{"compound": "HfZrSi2O8", "space_group": "Pm", "system": "fixed HfZrTi2O8 cell", "method": "MS2", "remark": "doubtful", "mean electron mass [m_e]": 2.25}
{"compound": "SbF5", "space_group": "I4/m", "method": "r2SCAN+rVV10 shifted to the HSE06 gap", "refractive index at 589 nm (across c)": 1.52, "refractive index at 589 nm (along c)": 1.48}